Calculated properties

BeCu2PbSe4 in C2, monoclinic was studied in r²SCAN, where its conventional cell volume (16 atoms) equals 357.5 Å³. Zr2Ni2In in Cmmm, orthorhombic was studied in r2SCAN+rVV10, where its conventional cell volume (Z = 2) equals 174.3 Å³. ZrTaSi in Imma, orthorhombic was studied in r2SCAN+SOC, where its conventional cell volume equals 213.8 Å³ and its number of formula units Z equals 4. Within vdW-DF2, Li3CrO8 in I-42m, tetragonal is found to have a conventional cell volume (24 atoms) of 247.4 Å³ and a volume per atom of 10.31 Å³.